Computed values

We ran r²SCAN on Ni3GaSb (P-6m2) and found that its conventional cell volume (Z = 1) is 69.25 Å³.
When PdFeOTe (P4/nmm, No. 129) is calculated with r²SCAN (remark: doubtful: it relaxed to a cell whose proportions differ from the given one's by over 8%), the conventional cell volume (Z = 2) is 137.0 Å³.
We ran PBEsol on TaIrZn₂ (F4̄3m, No. 216) and found that its volume of the unit cell (16 atoms) is 233.5 Å³.
When Ta6PdGa (Pm-3) is calculated with PBEsol, the volume of the conventional unit cell (Z = 1) is 135.4 Å³.
We ran MACE-MPA-0 (machine-learned potential) on NaAcSbH (P6̄m2, No. 187) and found that its unit-cell volume is 93.23 Å³ and its number of formula units Z is 1.
When Zn₂GeO₄ (Cmmm, No. 65) is calculated with MACE-MPA-0 (machine-learned potential), the unit cell volume (14 atoms) is 154.0 Å³ and the volume per atom is 11.00 Å³.
We ran r²SCAN on Heusler Cu₂TiIn (Fm3̄m, No. 225) and found that its unit cell volume is 238.1 Å³ and its number of atoms in the cell is 16.
When PbZn₄S₅ (I4̄m2, No. 119) is calculated with MS0, the unit-cell volume is 445.5 Å³, the number of formula units Z is 2 and the volume per atom is 22.28 Å³.
When Hf₃SSe₃Te₂ (P3m1, No. 156) is calculated with rev-vdW-DF2, the conventional cell volume is 233.9 Å³ and the number of formula units Z is 1.
When Ti₃In₄ (I4/mmm, No. 139) is calculated with r²SCAN, the cell volume V (Z = 2) is 279.2 Å³.
When Au (Im3̄m, No. 229) is calculated with SCAN, the conventional cell volume is 34.23 Å³, the number of atoms in the cell is 2 and the volume per atom is 17.12 Å³.
When La₂RhAs₂ (P6₃/mmc, No. 194) is calculated with r²SCAN, the volume of the conventional unit cell (Z = 2) is 250.7 Å³.
When cooperite (PtS) is calculated with GFN1-xTB (tight binding) (remark: doubtful: it relaxed to a cell whose proportions differ from the given one's by over 8%), the unit cell volume (4 atoms) is 74.54 Å³.
We ran PBEsol on BaAg₂Pb₂ (I4/mmm, No. 139) and found that its volume of the conventional unit cell (Z = 2) is 280.1 Å³.
We ran r²SCAN on Ti₇B₁₀C₂ (Immm, No. 71) and found that its unit cell volume is 329.1 Å³ and its number of formula units Z is 2.
We ran vdW-DF3-opt2 on β-pyrochlore KOs₂O₆ and found that its cell volume V (Z = 8) is 1039 Å³.
When InGa₂Te₃ (C2/m, No. 12) is calculated with r²SCAN+rVV10, the conventional cell volume is 841.0 Å³ and the number of atoms in the cell is 24.
When ferroelectric LiNbO3 (R3c) is calculated with PET-OMat-S (machine-learned potential), the cell volume (hexagonal axes) is 331.7 Å³, the number of formula units Z is 6 and the volume per atom is 11.06 Å³.
We ran PBEsol on MnRuBi₄ (P2/m, No. 10) (remark: not the ground state) and found that its unit-cell volume (6 atoms) is 143.0 Å³.
We ran PBEsol on MgHgSeTe (R3m) and found that its conventional cell volume (hexagonal axes) is 365.6 Å³, its number of formula units Z is 3 and its volume per atom is 30.47 Å³.
We ran r²SCAN on RbGeB₃O₇ (Pna2₁, No. 33) and found that its unit-cell volume (Z = 4) is 621.6 Å³.
When MgSnP₂O₈ (C2/m, No. 12) is calculated with r²SCAN, the volume of the unit cell (24 atoms) is 272.0 Å³.
We ran PBEsol on Al₈C₂S₇O (Cm, No. 8) and found that its cell volume (36 atoms) is 660.2 Å³.
When LiAgPbF6 (P312) is calculated with HSE06, the unit-cell volume is 133.1 Å³ and the number of atoms in the cell is 9.